First-principles data

r2SCAN+rVV10 run on Ag8PtIn7Te8Se8 (space group P1) finished: unit cell volume = 946.6 Å³, number of atoms in the cell = 32
MACE-MPA-0 (machine-learned potential) run on InBiS2 (space group R-3m) finished: cell volume (hexagonal axes) = 312.5 Å³, number of formula units Z = 3
r²SCAN run on Pt3B (space group Cm) finished: unit-cell volume (16 atoms) = 217.4 Å³, volume per atom = 13.59 Å³
SevenNet-l3i5 (machine-learned potential) run on BaTaNb3O6 (space group I4/mmm) finished: volume of the unit cell (Z = 4) = 597.4 Å³
MACE-MPA-0 (machine-learned potential) run on MgZr3Co4 (space group C2/m) finished: unit cell volume = 249.7 Å³, number of formula units Z = 2
r²SCAN run on Ca7Sn16WO32 (space group P1) finished: volume of the conventional unit cell = 849.0 Å³, number of formula units Z = 1
r2SCAN+U run on K4Mn3F12 (space group Cmmm) finished: unit-cell volume = 564.3 Å³, number of atoms in the cell = 38
LDA run on Al3AsSb2 (space group P3m1) finished: cell volume (Z = 1) = 157.9 Å³
r²SCAN run on LaYMo2Si2C (space group Cm) finished: cell volume (Z = 2) = 259.8 Å³, volume per atom = 18.56 Å³
r²SCAN run on Sr5As2S2 (space group Pnma) finished: unit cell volume (Z = 4) = 1106 Å³, volume per atom = 30.71 Å³
r²SCAN run on Ni2SbAs3 (space group Pm) finished: volume of the conventional unit cell = 104.7 Å³, number of formula units Z = 1
PET-MAD-S 1.6+D3(BJ) (machine-learned potential) run on Hf2PtS5Se (space group P3m1) finished: unit-cell volume = 192.2 Å³, number of formula units Z = 1